{"compound": "B2 RuTa", "method": "BLYP", "cell volume (Z = 1) [Å³]": 33.19}
{"compound": "LaO8VZr2", "space_group": "I-42m", "method": "r2SCAN meta-GGA", "cell volume V (24 atoms) [Å³]": 301.9, "volume per atom [Å³]": 12.58}
{"compound": "Be2F8KTl", "space_group": "C2/m", "method": "r2SCAN meta-GGA", "unit cell volume [Å³]": 350.9, "number of atoms in the cell": 24}
{"compound": "Au2Ga5Sb", "space_group": "P-3m1", "method": "r²SCAN+rVV10", "unit cell volume [Å³]": 345.1, "number of atoms in the cell": 16}